First-principles data

At the r2SCAN and r2SCAN+rVV10 level, C16H6O8Pb2 in C2/m shows a static dielectric constant of 7.8. According to r2SCAN+U, NiGeTeO6 in P-31c has an electron density of states mass of 0.34 m_e, an effective density of conduction states at 300 K of 5e+18 per cm³, a distance to the next conduction band of its spin of 1.25 eV, a hole mass of 3.2 m_e, a hole density of states mass of 7.4 m_e and an effective density of valence states at 300 K of 5.1e+20 per cm³.